Calculated properties

At the PBE level, TaP (space group I41md) shows a unit cell volume (8 atoms) of 127.5 Å³.
According to HSE06, BeHgGe2P4 (space group C2) has a volume of the conventional unit cell (16 atoms) of 315.7 Å³ and a volume per atom of 19.73 Å³.
According to r2SCAN+rVV10, Sr2CaI6 (space group C2/m) has a unit cell volume of 788.2 Å³ and a number of formula units Z of 2.
At the r2SCAN level, GeIrF8 (space group C2/c) shows a unit cell volume (40 atoms) of 501.2 Å³.
At the PBEsol level, YGa4N5 (space group R-3m, No. 166) shows a cell volume (hexagonal axes) of 311.7 Å³ and a number of atoms in the cell of 30.
At the r2SCAN level, Zr2Ni (space group Pnma, No. 62) shows a volume of the unit cell of 228.2 Å³ and a number of atoms in the cell of 12.
According to r2SCANh, K2Sn2S5 (space group C2/c) has a conventional cell volume of 962.3 Å³ and a number of formula units Z of 4.
At the TM level, In2Ge2Te7 (space group Fd-3m, No. 227) shows a cell volume V (88 atoms) of 2705 Å³ and a volume per atom of 30.74 Å³.
According to PBE0, calcium orthostannate (space group Pbam, No. 55) has a unit cell volume (14 atoms) of 182.0 Å³.
At the r2SCAN+U level, Ni3VSb2(PO4)6 (space group R3, No. 146) shows a volume of the conventional unit cell (hexagonal axes) of 1369 Å³ and a number of atoms in the cell of 108.
According to r2SCAN, V5CrRu4 (space group P4/mmm, No. 123) has a volume of the conventional unit cell (10 atoms) of 130.7 Å³.
At the rev-vdW-DF2 level, TiIr4Ge3 (space group I4/mmm) shows a unit cell volume (16 atoms) of 240.3 Å³.